{"formula": "tetragonal TaPt6Pb", "sg": "P4/mmm, #123", "xc": "PET-MAD-S 1.6 (machine-learned potential)", "conventional cell volume [Å³]": 132.6, "number of atoms in the cell": 8, "volume per atom [Å³]": 16.57}
{"formula": "monoclinic In2GaSe2S", "sg": "Cm, #8", "xc": "PBE+D3(BJ)", "volume of the unit cell [Å³]": 640.4, "number of formula units Z": 4}
{"formula": "tetragonal CoCr2O6", "sg": "P4_2/mnm, #136", "xc": "r2SCAN+U", "volume of the conventional unit cell (Z = 2) [Å³]": 164.7, "volume per atom [Å³]": 9.150}
{"formula": "orthorhombic Zr4Ti3SnO16", "sg": "Pmm2, #25", "xc": "MACE-MPA-0 (machine-learned potential)", "unit cell volume [Å³]": 295.2, "number of atoms in the cell": 24}
{"formula": "cubic TaAgCu2", "sg": "Fm-3m, #225", "xc": "PBEsol", "unit cell volume [Å³]": 224.4, "number of atoms in the cell": 16}
{"formula": "Pb7C3", "sg": "Imm2", "xc": "SG4", "unit-cell volume (20 atoms) [Å³]": 505.4}
{"formula": "trigonal La3Mg2Ga", "sg": "P-3m1, #164", "xc": "LDA", "conventional cell volume (Z = 1) [Å³]": 167.4, "volume per atom [Å³]": 27.90}
{"formula": "monoclinic SnSiSSe3", "sg": "Cm, #8", "xc": "r2SCAN+D3(BJ)", "unit cell volume [Å³]": 276.7, "number of formula units Z": 2}
{"formula": "monoclinic Cd2Ga8P8SeS", "sg": "Pm, #6", "xc": "SevenNet-l3i5+D3(BJ) (machine-learned potential)", "unit cell volume [Å³]": 425.6, "number of formula units Z": 1}
{"formula": "HfRhBi", "sg": "F-43m", "xc": "N12", "unit cell volume (Z = 4) [Å³]": 254.4}
{"formula": "orthorhombic Mo4Ru3Al", "sg": "Pmmm, #47", "xc": "r2SCAN", "unit cell volume [Å³]": 119.1, "number of formula units Z": 1}
{"formula": "rhombohedral Ca2AsI", "sg": "R-3m, #166", "xc": "r2SCAN+rVV10", "unit-cell volume (hexagonal axes, 12 atoms) [Å³]": 365.0, "volume per atom [Å³]": 30.42}
{"formula": "rock-salt calcium monotelluride", "sg": "Fm-3m, #225", "xc": "PBE0", "unit cell volume [Å³]": 259.8, "number of atoms in the cell": 8, "volume per atom [Å³]": 32.48}
{"formula": "tetragonal Sc2Zn5", "sg": "P4/mbm, #127", "xc": "r2SCAN+rVV10", "cell volume (Z = 2) [Å³]": 256.3}
{"formula": "chalcopyrite-type CuPN2", "xc": "PET-OMat-S (machine-learned potential)", "volume of the conventional unit cell (Z = 4) [Å³]": 156.2}
{"formula": "triclinic SrLa2Sb5Se4S8", "sg": "P1, #1", "xc": "r2SCAN", "unit-cell volume (20 atoms) [Å³]": 532.2}